Calculated properties

cubic AgPd2Mg (space group No. 225)
functional: EAM (force field)
average volume per atom: 17.0 Å³/atom

orthorhombic Rh5Cr(010) (space group No. 65), t_film = 22.4 Å
functional: r²SCAN
near-Fermi-level density of states (DOS, window half-width ≈ 0.2 eV): 1.057 states/eV per atom
spin polarisation in the vicinity of the Fermi level: 25.60 %
largest local spin magnetic moment μ_spin: 2.698 Bohr magnetons

tetragonal VCuLi2S4 (space group No. 111), temperature: 300
functional: Boltzmann equation in PET-MAD, on a structure that the potential relaxed and DFT didn't
mean lattice thermal conductivity κL at 300 K (BTE, machine learning potential): 5.45 W/m-K
lattice thermal conductivity (LTC) along the highest-LTC direction, MLFF-based BTE, 300 K: 10.16 W/m-K
lowest principal lattice thermal conductivity (LTC) at 300 K from a phonon BTE calculation with a machine learning potential (MLP): 3.09 W/m-K
ratio of maximum to minimum directional lattice thermal conductivity at 300 K from the Boltzmann transport equation with a machine learning interatomic potential: 3.29
MLIP-BTE average κ_lat at 300 K with no isotope scattering: 5.49 W/m-K
mean relative phonon linewidth at 300 K (BTE, machine-learning potential): 2.62 %

monoclinic CoNi2K2O6 (space group No. 12)
functional: HSE
maximum absolute site-projected moment within Co spheres: 0.98 Bohr magnetons
maximum absolute site-projected moment within Ni spheres: 0.92 Bohr magnetons
maximum absolute site-projected moment within O spheres: 0.12 Bohr magnetons

orthorhombic VSr2N3 (space group No. 63)
functional: r²SCAN
bulk modulus divided by modulus of rigidity: 2.15
P-wave velocity VP: 5.91 km/s
speed of sound (transverse waves): 3.17 km/s
average speed of sound: 3.54 km/s
Debye temperature: 411 K
minimum lattice thermal conductivity κ_min: 1.0 W/m-K

cubic Ag3NaS2 (space group No. 227), Au replacing Ag, 1 in every 12 substituted
functional: r2SCANh
calculated widest DOS gap near the Fermi level EF: 1.893 eV
calculated energy gap between occupied and unoccupied states: 1.893 eV

tetragonal Ta2Ni(211) on top of monoclinic tantalum pentoxide (110)
functional: r2SCAN+rVV10 with HSE06 band edges
remark: this method failed a lab check: a barrier's change between two metals on one substrate
n-type Schottky barrier height: 0.52 eV
p-type Schottky barrier height: 4.17 eV

monoclinic Mn2Y2B2C(20-1) (space group No. 12), terminated by a half-occupied layer of C over Y
functional: r²SCAN
surface energy: 2.22 J m-2

monoclinic Zn2Hg4PbCdTe8 (space group No. 8)
functional: HSE
calculated minimum direct energy gap: 0.699 eV

rhombohedral AuBa2Sb (space group No. 166)
functional: GGA-PBEsol
lowest optical phonon frequency at Γ (imaginary shown as negative): 39.20 cm⁻¹
mean κ_lat (T = 300 K): 0.475 W/m-K
isotopically pure lattice thermal conductivity κ_pure at 300 K, averaged over x, y and z: 0.475 W/m-K

InCm2SbO7 (space group Imma)
functional: r²SCAN
hull distance: 0.0 meV per atom
atomisation energy per atom: 5.57 eV per atom
volumetric mass density: 9.37 g cm⁻³
total magnetic moment: 0.00 μB per formula unit
ΔEf with SOC: -2.603 eV per atom

monoclinic CuPdNi4 (space group No. 12)
functional: r2SCAN+SOC
magnetic polarization J (spin only): 0.52 T

Mg3NiAl3Si2 (space group P-62m)
functional: r²SCAN
electronic DOS at the Fermi energy: 0.18 per eV per atom

orthorhombic WUB4 (space group No. 65)
functional: r²SCAN
G: 205 GPa
Young's modulus of elasticity: 479 GPa
Poisson coefficient: 0.17
volumetric mass density: 12.2 g cm⁻³
inverse volume compressibility: 240 GPa
universal elastic anisotropy (AU): 0.30

cubic Fe4MgSc (space group No. 216)
functional: r²SCAN
elastic constant C11: 161 GPa
elastic constant C12: 77.0 GPa
elastic constant C44: 75.9 GPa

trigonal Al2Ga3Y(11-20) (space group No. 164), t_film = 4.5 Å
functional: r²SCAN
electron work function: 4.12 eV

tetragonal RhLaAs (space group No. 109)
functional: r²SCAN
room-temperature resistivity: 83.0 uOhm cm

triclinic C25H24AgN8O3P (space group No. 1)
functional: r2SCAN+rVV10
elastic constant C11: 13.6 GPa
elastic constant C12: 10.2 GPa
elastic constant C13: 7.9 GPa
elastic constant C22: 20.4 GPa
elastic constant C23: 12.8 GPa
elastic constant C33: 22.2 GPa

tetragonal CdAu2Mg3Li2 (space group No. 115)
functional: r²SCAN
lightness (L*): 91
color coordinate a*: -10
CIELAB b*: 51
metric chroma C*ab: 52

monoclinic Ag2B2SSe3 (space group No. 5), C2 ordering, 33% unlike pairs
functional: PET-OMat-S (machine-learned potential)
heat of formation: -0.10 eV per atom

Ba3Cu2F12 (space group Pnnm)
functional: r²SCAN
calculated lowest direct bandgap: 1.49 eV

Sr6SnO8 (space group Fm-3m)
functional: HSE
calculated band gap Eg: 3.96 eV

orthorhombic GaAlO3 (space group No. 36)
functional: r2SCAN+D3(BJ)
max. Γ phonon freq. (computed cell): 808.2 cm⁻¹

Rb2BiCo3F12 (space group C2/m)
functional: r2SCAN+U
Curie temp.: 75 K
T_MFA: 202 K
Weiss temperature: -236 K
width of the magnon spectrum: 40 meV
spin-wave stiffness constant D: 138 meV Å²
exchange stiffness: 0.39 pJ/m

orthorhombic Ni4TbSi (space group No. 65)
functional: r²SCAN
unscreened plasma frequency: 4.5 eV
root-mean-square Fermi velocity: 0.42 ×10⁶ m/s
ω_log: 20 meV
Allen–Dynes root-mean-square phonon frequency ω2: 24 meV
λ⟨(ħω)²⟩: 160 meV²
phonon energy at which the cumulative electron-phonon coupling λ(ω) reaches half its total: 19 meV

BaIr(PO4)2 (space group C2/m)
functional: HSE
maximum absolute site-projected moment within Ir spheres: 0.48 Bohr magnetons

tetragonal SnCd2GeAs4 (space group No. 82)
functional: r2SCAN+rVV10
electron occupation of the 4d subshell per cadmium atom: 10
occupied Cd 4d band center relative to the valence band maximum: -8.59 eV
electron occupation of the 5s subshell per tin atom: 1.3
occupied Sn 5s band center relative to the valence band maximum: -8.09 eV
electron occupation of the 5p subshell per tin atom: 2.2
electron occupation of the 4s subshell per germanium atom: 1.3

monoclinic ZnAu6Ge2 (space group No. 12)
functional: HSE
calculated band gap Eg: 0.00 eV

monoclinic Bi2SrO4 (space group No. 12), O self-interstitial
functional: r2SCAN+rVV10 with HSE06 band edges
trap level Et − Ev (2+/0): 0.81 eV
trap depth Ec − Et (2+/0): 2.92 eV
trap level Et − Ev (0/-): 1.90 eV
trap level Et − Ev (-/2-): 2.15 eV
trap depth Ec − Et (-/2-): 1.58 eV

amorphous Sb38Se62
functional: r2SCAN+rVV10
gravimetric density: 5.252 g cm⁻³
mean bond length: 2.650 Å
formation energy per atom (E_form): -0.176 eV per atom

hexagonal indium nitride (10-10) grown on orthorhombic calcium stannate (010)
functional: r2SCAN+rVV10
work of separation: 1.46 J m-2
shortest interatomic distance across the interface: 2.15 Å
interfacial dipole shift: 0.142 eV

monoclinic gallium oxide, C replacing O complexed with Zr replacing Ga
functional: HSE
remark: C_O–Zr_Ga(+4) has rearranged away from the named sites; C_O–Zr_Ga(+4) may not be converged
trap level Et − Ev (4+/+): 2.05 eV
trap depth Ec − Et (4+/+): 2.13 eV